crystal	symmetry	theory	result	lab value
SrAlH$_5$	Pbcm	r²SCAN shifted to the HSE06 gap	refractive index at long wavelengths 2.00; electronic permittivity 4.01; refractive index at 589 nm 2.07; birefringence at long wavelengths 0.042; birefringence at 589 nm 0.047; Abbe number 22	-
RaMgCr$_2$O$_8$	P$\bar{3}$m1	r²SCAN shifted to the HSE06 gap	refractive index at long wavelengths 1.95; electronic permittivity 3.81; refractive index at 589 nm 2.02; birefringence at long wavelengths 0.027; birefringence at 589 nm 0.036; Abbe number 18	-
VIrP	Pnma	r²SCAN shifted to the HSE06 gap	refractive index at long wavelengths 5.25; electronic permittivity 27.5; refractive index at 589 nm 5.06; birefringence at long wavelengths 0.398; birefringence at 589 nm 1.018; onset of direct absorption at 1 per μm 0.93 eV	-
K3Tb2TmSe6	C2/m	r²SCAN+rVV10 shifted to the HSE06 gap	refractive index at long wavelengths 2.28; electronic permittivity 5.19; refractive index at 589 nm 2.42; birefringence at long wavelengths 0.124; birefringence at 589 nm 0.171; Abbe number 12	-
Cs$_4$KLiFe$_2$F$_{12}$	R$\bar{3}$m	r²SCAN+U shifted to the HSE06 gap	refractive index at long wavelengths 1.51; electronic permittivity 2.28; refractive index at 589 nm 1.52; birefringence at long wavelengths 0.003; birefringence at 589 nm 0.003; Abbe number 64	-
Li2AgYBr6	C2	r²SCAN+rVV10 shifted to the HSE06 gap	refractive index at long wavelengths 1.90; electronic permittivity 3.59; refractive index at 589 nm 1.94; birefringence at long wavelengths 0.011; birefringence at 589 nm 0.012; Abbe number 30	-
NaLaScNbO$_6$	C2/m	r²SCAN shifted to the HSE06 gap	refractive index at long wavelengths 2.06; electronic permittivity 4.26; refractive index at 589 nm 2.11; birefringence at long wavelengths 0.040; birefringence at 589 nm 0.044; Abbe number 31	-
LiTlMoBr$_6$	P$\bar{3}$	r²SCAN+U+rVV10 shifted to the HSE06 gap	refractive index at long wavelengths 2.52; electronic permittivity 6.36; refractive index at 589 nm 2.30; birefringence at long wavelengths 0.154; birefringence at 589 nm 0.358; onset of direct absorption at 1 per μm 0.94 eV	-
Cs$_4$HoY$_3$Se$_8$	R$\bar{3}$m	r²SCAN+rVV10 shifted to the HSE06 gap	refractive index at long wavelengths 2.28; electronic permittivity 5.18; refractive index at 589 nm 2.42; birefringence at long wavelengths 0.062; birefringence at 589 nm 0.088; onset of direct absorption at 1 per μm 3.33 eV	-
BiCrPaO$_5$	C2/c	r²SCAN+U shifted to the HSE06 gap	refractive index at long wavelengths 2.68; electronic permittivity 7.16; refractive index at 589 nm 2.00; birefringence at long wavelengths 0.393; birefringence at 589 nm 0.668; onset of direct absorption at 1 per μm 0.89 eV	-
C$_4$H$_4$O$_4$Pb	P2$_1$/c	r²SCAN+rVV10 shifted to the HSE06 gap	refractive index at long wavelengths 1.81; electronic permittivity 3.26; refractive index at 589 nm 1.84; birefringence at long wavelengths 0.071; birefringence at 589 nm 0.076; Abbe number 34	-
Fe$_2$Cr$_3$O$_{12}$	P2$_1$/c	r²SCAN+U shifted to the HSE06 gap	refractive index at long wavelengths 2.23; electronic permittivity 4.97; refractive index at 589 nm 2.39; birefringence at long wavelengths 0.027; birefringence at 589 nm 0.037; Abbe number 9.3	-
Rb6AgF8	P-1	r²SCAN shifted to the HSE06 gap	refractive index at long wavelengths 1.48; electronic permittivity 2.20; refractive index at 589 nm 1.50; birefringence at long wavelengths 0.056; birefringence at 589 nm 0.067; Abbe number 45	-
LiH$_2$At	Cmcm	r²SCAN+rVV10 shifted to the HSE06 gap	refractive index at long wavelengths 1.84; electronic permittivity 3.38; refractive index at 589 nm 1.89; birefringence at long wavelengths 0.057; birefringence at 589 nm 0.060; Abbe number 24	-
C$_{19}$H$_{14}$O$_3$	P$\bar{1}$	r²SCAN+rVV10 shifted to the HSE06 gap	refractive index at long wavelengths 1.86; electronic permittivity 3.44; refractive index at 589 nm 1.94; birefringence at long wavelengths 0.404; birefringence at 589 nm 0.491; Abbe number 12	-
CsPbVBr6	C2	r²SCAN+U+rVV10 shifted to the HSE06 gap	refractive index at long wavelengths 1.88; electronic permittivity 3.53; refractive index at 589 nm 2.04; birefringence at long wavelengths 0.099; birefringence at 589 nm 0.270; onset of direct absorption at 1 per μm 2.21 eV	-
TlGdW$_2$O$_8$	P$\bar{3}$m1	r²SCAN shifted to the HSE06 gap	refractive index at long wavelengths 1.83; electronic permittivity 3.36; refractive index at 589 nm 1.87; birefringence at long wavelengths 0.045; birefringence at 589 nm 0.045; Abbe number 34	-
sinoite (Si$_2$ON$_2$)	-	r²SCAN shifted to the HSE06 gap	refractive index at long wavelengths 1.75; electronic permittivity 3.07; refractive index at 589 nm 1.77; birefringence at long wavelengths 0.079; birefringence at 589 nm 0.083; Abbe number 64	refractive index = 1.74 (sinoite, at 589 nm, least principal value)
C$_{12}$H$_8$N$_2$O$_4$Pd	P2$_1$/c	r²SCAN+rVV10 shifted to the HSE06 gap	refractive index at long wavelengths 1.89; electronic permittivity 3.56; refractive index at 589 nm 1.95; birefringence at long wavelengths 0.463; birefringence at 589 nm 0.509; Abbe number 20	-
Cs3PdF5	P4/mbm	r²SCAN shifted to the HSE06 gap	refractive index at long wavelengths 1.56; electronic permittivity 2.44; refractive index at 589 nm 1.58; birefringence at long wavelengths 0.013; birefringence at 589 nm 0.014; Abbe number 60	-
Na$_5$GeP$_3$	P2$_1$/c	r²SCAN shifted to the HSE06 gap	refractive index at long wavelengths 2.62; electronic permittivity 6.89; refractive index at 589 nm 3.12; birefringence at long wavelengths 0.069; birefringence at 589 nm 0.172; onset of direct absorption at 1 per μm 1.96 eV	-
Sr$_3$Cr(BO$_3$)$_3$	R$\bar{3}$	r²SCAN+U shifted to the HSE06 gap	refractive index at long wavelengths 1.76; electronic permittivity 3.10; refractive index at 589 nm 1.78; birefringence at long wavelengths 0.028; birefringence at 589 nm 0.032; Abbe number 54	-
Na$_4$BaCu$_3$F$_{12}$	Im$\bar{3}$	r²SCAN shifted to the HSE06 gap	refractive index at long wavelengths 1.45; electronic permittivity 2.09; refractive index at 589 nm 1.45; Abbe number 85; onset of direct absorption at 1 per μm 5.93 eV; theoretical onset above band gap 0.44 eV	-
Ba$_4$La$_3$F$_{17}$	P1	r²SCAN shifted to the HSE06 gap	refractive index at long wavelengths 1.56; electronic permittivity 2.42; refractive index at 589 nm 1.56; birefringence at long wavelengths 0.001; birefringence at 589 nm 0.001; Abbe number 93	-